DFT results

- AlIn2GaTe2SeS (space group Cm): DFT-LDA cell volume 467.5 Å³, number of formula units Z 2